First-principles data

formula; symmetry; case; functional; result
Fe5W2SiB2; P4/mbm; neutral iron vacancy, Wyckoff position 2c at (0, 0.5, 0.5), Fe-rich limit; r2SCAN; E_f 1.11 eV
ZrMoCN; P3; neutral Mo vacancy (6-fold site), 36-atom cell, from the pure elements; r2SCAN; E_f 2.61 eV
strontium rhodium boride (SrRh3B2); P6/mmm; -; r2SCAN; "C11 344 GPa; C12 134 GPa; C13 105 GPa; C33 399 GPa; C44 94.4 GPa"
barium platinum fluoride (BaPtF); R-3m; -; r2SCAN; "bulk modulus divided by modulus of rigidity 2.63; compressional wave velocity 3.70 km s⁻¹; transverse sound velocity 1.86 km s⁻¹; average elastic wave velocity vm 2.08 km s⁻¹; characteristic Debye temperature Θ 218 K; κL,min 0.51 W/m·K"